| Compound | Space group | Functional | Remark | Total spin moment per formula unit [μB] |
|---|---|---|---|---|
| PrCrN₃ | C2/c | MS2 | 4f moments left out | 0.00 |
| elpasolite Cs₂NaEuCl₆ | - | r2SCAN+rVV10 | - | 6.0 |
| Ca₂Pd₃Au | R3̄m | r²SCAN | - | 0.00 |
| Ba₃NiTa₂O₉ | P3̄m1 | r2SCAN+U | in its own antiferromagnetic order | 0.00 |
| AgFeRh4Al2 | P4/mmm | r²SCAN | another spin order may be lower | 4.80 |
| TaVPt₆ | Cmmm | PBEsol | another spin order may be lower | 0.61 |
| BaMnWO₆ | P312 | DSH | - | 3.00 |
| Sr(SH)₂ | R3̄m | r²SCAN | - | 0.00 |
| YMn₃Al₄O₁₂ | Im3̄ | mTASK | not the ground state | 12.0 |
| SrCd₄O₅ | I4/m | HSE06 | - | 0.00 |
| BaFeSeO6 | P312 | r2SCAN+SOC | another spin order may be lower | 2.00 |
| FeCo2NiB4 | Pm | PBE | - | 0.27 |